Simulation summary

Task: estimate the DFT (r2SCAN) result for BiIn₂LaS₄ [P2/m].
Answer: formation energy -1.0 eV/atom

Task: estimate the r2SCAN+rVV10 result for KGeICl2 [P21/m].
Answer: nearest neighbours (Ge–Cl) 2.31 Å, nearest neighbours (Ge–I) 2.76 Å and nearest neighbours (K–Cl) 3.15 Å

Task: estimate the r2SCAN+rVV10 result for Fm-3m NaI(100) on Pmn21 Cu3AsS4(110).
Answer: work of separation 0.200 J/m², shortest distance across 2.81 Å and interface dipole -0.307 eV

Task: estimate the DFT (r2SCAN) result for ditantalum pentoxide [C2] (remark: signs depend on the cell's orientation).
Answer: second-harmonic coefficient (d23) -6.58 pm/V, second-harmonic coefficient (d16) -3.22 pm/V, second-harmonic coefficient (d22) 2.13 pm/V and second-harmonic coefficient (d14) 1.26 pm/V

Task: estimate the r2SCAN+rVV10 result for Sn₃Na₂Cl₈ [C2/m].
Answer: hole mass (at 11° from a) 1.8 m_e, hole mass (along b) 6.5 m_e and hole mass (at 11° from the normal to the ab plane) 20 m_e

Q: What does r2SCAN+rVV10 give for TlK₂CsI₄ [P2/m]?
A: The nearest neighbours (K–I) is 3.45 Å, the nearest neighbours (Tl–I) is 3.58 Å and the nearest neighbours (Cs–I) is 3.71 Å.

Q: What does r2SCAN shifted to the HSE06 gap + SOC give for NaBi₃O₁₀As₂ [P1]?
A: The refractive index at 589 nm (at 57° from b) is 2.08, the refractive index at 589 nm (along c) is 2.13 and the refractive index at 589 nm (at 32° from a) is 2.18.

Task: estimate the r2SCAN+U result for W₃CrLi₄O₁₂ [P1].
Answer: mean Bader charge (Li) 0.91 e, mean Bader charge (Cr) 1.94 e, mean Bader charge (W) 3.12 e and mean Bader charge (O) -1.24 e

Q: What does r2SCAN+rVV10 shifted to the HSE06 gap give for NpHgCl₃ [P1̄]?
A: The onset of direct absorption at 1 per μm is 2.95 eV, the theoretical onset above band gap is 0.11 eV, the onset of direct absorption at 10 per μm is 3.77 eV, the direct absorption at 589 nm is 0.00 per μm and the efficiency of an ideal solar cell 0.5 μm thick by direct absorption is 4.9 %.

Task: estimate the r2SCAN + SOC result for Li₂S·5H₂O [Cmcm].
Answer: r2SCAN gap with the coupling 4.61 eV

Task: estimate the r2SCAN+rVV10 result for the WSi₂(110)/1L-BiOCl junction (remark: the sheet didn't stay whole).
Answer: unrelaxed work of separation 0.516 J/m², spacing 2.85 Å, work function of the contact 4.32 eV and change of vacuum level on adding the sheet -0.0854 eV

Task: estimate the WC result for Mn₂Cr₃V₃ [Pmmm].
Answer: density of states within about 0.4 eV of the Fermi level 0.631 states/eV per atom

Task: estimate the r2SCAN+rVV10 with HSE06 band edges result for an I4/mmm MoSi₂(110)/P6₃/mmc MoSe₂(0001) stack (remark: this method failed a lab check: a barrier's change between two metals on one substrate).
Answer: electron barrier 0.411 eV and hole barrier 0.990 eV

Task: estimate the r2SCAN and r2SCAN+rVV10 result for CaSr₂P₄ [Fdd2] (remark: signs depend on the cell's orientation).
Answer: electrons' part of the Pockels coefficient (r51) 1.06 pm/V, electrons' part of the Pockels coefficient (r13) 0.87 pm/V, electrons' part of the Pockels coefficient (r23) -0.79 pm/V, electrons' part of the Pockels coefficient (r42) -0.83 pm/V and electrons' part of the Pockels coefficient (r33) -0.21 pm/V

Q: What does r2SCAN with HSE06 band edges give for Mgᵢ in MgLi₂Br₄ [Cmmm] (under the most favorable growth conditions for the defect) (remark: further charges may be stable)?
A: The formation energy with Fermi level at valence band top (charge +2) is -6.40 eV.

Task: estimate the DFT (PBEsol) result for Sn₃As₄ [P4̄3m] (under 3 GPa pressure).
Answer: lowest optical phonon at the zone centre (negative if imaginary) 49.70 cm⁻¹

Q: What does DFT (r2SCAN) give for W2IrPt [Pmm2]?
A: The states at the Fermi level is 0.44 per eV per atom.

Q: What does hybrid DFT (HSE06) give for Te_P (site 3 of 4) in In₂PAs [P3m1] (1-in-12 replacement) (remark: doubtful: it includes the strain energy of another functional's geometry)?
A: The substitution energy is 0.8 eV.

Task: estimate the DFT (r2SCAN) result for Pd₃TiSc₂ [Cmmm].
Answer: density of states within about 0.2 eV of the Fermi level 0.705 states/eV per atom

Task: estimate the DFT (r2SCAN) result for NbBiCa₂O₆ [Cmc2₁] (remark: without LO-TO splitting).
Answer: highest zone-center phonon 842 cm-1

Q: What does r2SCAN+rVV10 give for C₁₈H₂₄N₄O₈S₂ [P1̄]?
A: The field gradient Vzz (S) is 1.33 ×10²¹ V/m², the field gradient's asymmetry (S) is 0.17, the quadrupole coupling size (S) is 2.23 MHz and the highest NQR line (S) is 1.12 MHz.

Q: What does hybrid DFT (HSE06) give for LiIn2PaTe4 [P2/m]?
A: The theoretical least direct gap is 0.76 eV, the theoretical band gap with spin-orbit coupling is 0.40 eV and the theoretical least direct gap with spin-orbit coupling is 0.77 eV.

Task: estimate the r2SCAN+rVV10 result for B2 MnNi.
Answer: density of states within about 0.2 eV of the Fermi level 0.532 states/eV per atom, mean Fermi velocity 4.686 10⁵ m/s, spin polarisation near the Fermi level -42.29 % and largest spin moment on one atom 3.817 μB

Task: estimate the DFT (r2SCAN) result for the (2 1 0) surface plane of NiVSi [Pnma] (outermost layer Si, subsurface V).
Answer: moment within spheres of topmost atoms (V) 1.69 μB